First-principles data

compound, symmetry, theory, result
MgZn3GaAsSe4, R3m, r2SCAN, "volume of the unit cell (hexagonal axes, Z = 3) 702.9 Å³"
LiCuS, P-42m, PET-OMat-S (machine-learned potential), volume of the conventional unit cell (12 atoms) 172.6 Å³
RhCu5, P4/mmm, r2SCAN+rVV10, unit-cell volume (6 atoms) 70.61 Å³
CsCl2, I4/mmm, HSE06, volume of the unit cell 514.5 Å³; number of atoms in the cell 12
TiZrC2, R-3m, LAK, volume of the unit cell (hexagonal axes) 142.4 Å³; number of formula units Z 3; volume per atom 11.87 Å³
YScGa, P4/nmm, PBEsol, conventional cell volume (6 atoms) 139.3 Å³; volume per atom 23.21 Å³
LaNiCu2, P-1, r2SCAN, volume of the unit cell 136.3 Å³; number of atoms in the cell 8
Zr3Se4, P6_3/m, r2SCAN+rVV10, unit-cell volume (14 atoms) 351.5 Å³
Co3Cu4, Imm2, PET-OMat-S (machine-learned potential), volume of the unit cell (14 atoms) 159.5 Å³
CaGa2SiP3N, Cm, r2SCAN, cell volume (Z = 2) 295.0 Å³
CSi2, Imm2, GFN1-xTB (tight binding), volume of the unit cell 171.3 Å³; number of atoms in the cell 12
Ga2PAs, P3m1, PBE, unit cell volume 88.95 Å³; number of formula units Z 1
TaWSe4, Pmma, rVV10, cell volume (12 atoms) 265.6 Å³
GaAlP2, P-4m2, r2SCAN, unit cell volume 81.68 Å³; number of formula units Z 1
InAl2PSb2, Imm2, HSE06, unit cell volume (12 atoms) 333.8 Å³
Li4DyHo3S8, R-3m, r2SCAN, conventional cell volume (hexagonal axes) 968.6 Å³; number of formula units Z 3